Simulation summary

amorphous Si41B34Ca25 oxide | r2SCAN+rVV10 (remark: a learned potential made the glass) | c_v (harmonic, 100 K) 0.307 J g⁻¹ K⁻¹ | c_v (harmonic, 150 K) 0.460 J g⁻¹ K⁻¹ | c_v (harmonic, 200 K) 0.585 J g⁻¹ K⁻¹ | c_v (harmonic, 250 K) 0.688 J g⁻¹ K⁻¹ | c_v (harmonic, 300 K) 0.774 J g⁻¹ K⁻¹ | c_v (harmonic, 400 K) 0.906 J g⁻¹ K⁻¹